crystal; space group; system; method; remark; surface energy [J/m²]
CsBaTa2O6F; P4/mmm; (001) surface; DFT-r2SCAN; may be polar; 1.57
monoclinic MnPdPt (101̄); Pm, No. 6; -; DFT-r2SCAN; -; 1.81
cubic Ba₃InN (111); Pm3̄m, No. 221; -; DFT-r2SCAN; -; 0.27
cubic CaTe (calcium telluride); Pm3̄m, No. 221; (100) surface plane; DFT-r2SCAN; may be polar; 1.39